DFT results

crystal  space group  case  measured  method  calculated band gap [eV]
Nb₃Co₃SnGeSi₂  Pm  +1% uniaxial strain parallel to [100]  -  rev-vdW-DF2  0.00
GeBi₂Te₄  I-4m2  -  GeBi2Te4 (trigonal, R-3m): band gap 0.19 eV  PBE0  0.40
Bi2Br3Cl3  P3  -  -  HSE06 hybrid DFT  4.08
Ta3SBr7  Cm  -  -  DD-r2SCANH with spin-orbit coupling  1.98